Simulation summary

At the CHGNet 0.3.0 (machine-learned potential) level, Tl3In2Cl2Br3 [Cm] (remark: without LO-TO splitting) shows a highest zone-center phonon frequency of 113 cm⁻¹. At the r²SCAN+rVV10 level, AgInZrTe3 [P2_1/m] shows an elastic constant (C46) of 0.3 GPa. According to r2SCAN meta-GGA, BaMg12 [I4/mmm] has an elastic constant (C11) of 82.0 GPa, an elastic constant (C12) of 7.0 GPa, an elastic constant (C13) of 15.2 GPa, an elastic constant (C33) of 69.1 GPa, an elastic constant (C44) of 21.0 GPa and an elastic constant (C66) of 21.5 GPa. At the r2SCAN meta-GGA level, Ba3Zn [Pnma] shows an electrons outside the atoms per formula unit of 0.17. According to r²SCAN+rVV10, the (100) surface plane of C8H10Cl2MnN4O2 [C2/c] (top layer H, then C, from the bulk band edges) has a surface electron affinity of 2.99 eV. According to r²SCAN+rVV10, BiCu4O3 [P-1] has a formation energy of -0.62 eV per atom. According to r²SCAN+rVV10, CaPdSb [Pnma] has a formation energy of -1.01 eV per atom. At the r²SCAN+U level, NiFeGaO4 [Imma] (300 K) shows a median free path (heat carriers) of 170 nm, a median speed (heat carriers) of 4.0 km/s and a median lifetime (heat carriers) of 36 ps. According to DFT-LDA, La2Co2Ge [R-3m] has a formation energy of -0.25 eV per atom. According to r²SCAN+rVV10, EuPb2Bi [P4/mmm] has a computed band gap of 0.00 eV. According to r²SCAN+rVV10, MoTe3 [P2_1/c] has a mean electron effective mass of 0.97 electron masses. At the HSE06 hybrid DFT level, Sn3Te2Se [R32] shows a formation energy of -0.15 eV per atom. According to r2SCAN meta-GGA, LaRhSn2 [Cmcm] has a states at the Fermi level per eV per atom of its element (La 5d) of 0.40, a states at the Fermi level per eV per atom of its element (La 4f) of 0.069, a states at the Fermi level per eV per atom of its element (Rh 4d) of 0.34, a states at the Fermi level per eV per atom of its element (Sn 5s) of 0.045 and a states at the Fermi level per eV per atom of its element (Sn 5p) of 0.21. At the GGA-PBEsol level, Zr3GeO [Cmcm] shows a bulk modulus of 164 GPa. According to r²SCAN+rVV10 shifted to the HSE06 gap, Tl2TeS8 [P-1] has a computed onset above band gap of 0.12 eV, an onset of direct absorption at 10 per μm of 2.59 eV, a direct absorption at 589 nm of 1.6 per μm and an efficiency of an ideal solar cell 0.5 μm thick by direct absorption of 20.3 %. According to spin-polarised G0W0@HSE06 (with r²SCAN+U's spin-orbit coupling added), AlVO3 [R-3] (start: HSE06) has a band gap by G0W0 from HSE06 with spin-orbit coupling of 3.43 eV, a splitting of the conduction edge between the spins by G0W0 from HSE06 with spin-orbit coupling of 0.00 eV and a margin from the conduction edge up to the lowest empty d level by G0W0 from HSE06 with spin-orbit coupling of 0.00 eV.